PdInBi in P63mc / HSE06 / compression modulus 67 GPa
orthorhombic Ag2SO4 in #70, cadmium replacing silver / r2SCAN with HSE06 band edges (remark: further charges may be stable) / number of unpaired spins in charge state +1 0.00 / number of unpaired spins in charge state 0 1
YCu6O8Br in #225 / r2SCAN / plasma frequency 1.29 eV / rms band velocity at the Fermi level 2.65 ×10⁵ m/s / ρλ 80.1 ×10⁻¹⁶ Ω m² / spin polarization of the current 100 %
SrNi2O4 in P21/m / r2SCAN+U / shear modulus μ 54.8 GPa / modulus of elasticity 144 GPa / Poisson's ratio (μ) 0.31 / mass density 5.31 g/cm³ / bulk modulus B 129 GPa / universal anisotropy index A^U 1.4
Zr2Ni3RhSi4 in #115 / r2SCAN / EFG tensor eigenvalue V_zz for Zr 2.65 ×10²¹ V/m² / zirconium electric field gradient (EFG) asymmetry parameter 0.27 / absolute value of eQV_zz/h at the zirconium nucleus 11.3 MHz / highest nuclear quadrupole resonance frequency of zirconium 3.33 MHz / EFG tensor eigenvalue V_zz for Rh -4.10 ×10²¹ V/m² / rhodium electric field gradient (EFG) asymmetry parameter 0.00
KNi4(PO4)3 in #58 / r2SCAN+U / magnetisation μ_0M 0.20 T
double half-Heusler Ti2Ni2InSb, negative charge carriers (e⁻) / r2SCAN + spin-orbit coupling (remark: The undoped crystal's own electrons and holes change the coefficient by 10 μV/K or more up to 10¹⁹ per cm³ at 600 K and up to 10²⁰ at 900 K, and the second set's often at heavier doping and lower temperature too. Those values hang on the gap, and on giving electrons and holes the same relaxation time. HSE06 gives these bands a gap of 0.60 eV) / Seebeck coefficient at 900 K and a carrier concentration of 1e+18 cm⁻³ -136 μV K⁻¹ / Seebeck coefficient at 900 K and a carrier concentration of 1e+19 cm⁻³ -186 μV K⁻¹ / Seebeck coefficient at 900 K and a carrier concentration of 1e+20 cm⁻³ -307 μV K⁻¹ / Seebeck coefficient at 900 K and a carrier concentration of 1e+21 cm⁻³ -158 μV K⁻¹
LaRhAl6 in #123 / r2SCAN / interstitial electron count per f.u. 0.58